First-principles data

formula, space group, method, remark, total spin moment per formula unit [μB]
ZnGaBr3, "P2_1/c, no. 14", DFT (r2SCAN), -, 0.00
Cs2Pd3Tl4In, "R-3m, no. 166", DFT (r2SCAN), -, 0.00
TbRu2Ge2, "I4/mmm, no. 139", DFT (PBE), 4f moments left out, 0.00
Au8(AsO4)7(PO4), "C2, no. 5", DFT (r2SCAN), -, 0.00
TmMn2O6, "P-31m, no. 162", DFT (r2SCAN), 4f moments left out, 5.00
RhAsSe, "Pca2_1, no. 29", DFT (r2SCAN), -, 0.00
CuTiBr6, "P-42_1m, no. 113", r2SCAN+rVV10, the magnetic order is undecided, 1.00
BaBiCuF7, "P-1, no. 2", DFT (r2SCAN), the magnetic order is undecided, 1.0
BaMgAsH, "P3m1, no. 156", DFT (r2SCAN), -, 0.00
CrPu2VO6, "P2_1/c, no. 14", PBE+U, -, 9.0
CuZn3, "Cmcm, no. 63", DFT (r2SCAN), -, 0.00
HfVF6, Fm-3m, TASK, other calculations of this phase find no net moment, 3.00
Sm3Pd7Ga4, Immm, DFT (r2SCAN), 4f moments left out, 0.00
Hf4VRu, "P4/mmm, no. 123", DFT (PBEsol), not the ground state, 2.35
K2PdAs2, Cmcm, DFT (r2SCAN), -, 0.00
Sr2Ni2O5, "Pbam, no. 55", PBE+U, -, 2.00
UTcC2, "Pnma, no. 62", DFT (r2SCAN), -, 1.09
AgBiOTe, "P4/nmm, no. 129", r2SCAN+rVV10, -, 0.00
Mn2Ni2GeSi, "Pmc2_1, no. 26", DFT (r2SCAN), -, 6.33
MnRuCl6, R3, r2SCAN+rVV10, the magnetic order is undecided, 3.00
K3Al2F9, "R3m, no. 160", DFT (r2SCAN), -, 0.00
HfV3O8, "C2/m, no. 12", DFT (PBE), another spin order may be lower, 3.0
CuCd3Os4O14, C2, r2SCAN+U, the magnetic order is undecided, 1.00
Sr8RhSi2O14, "C2, no. 5", DFT (r2SCAN), -, 0.00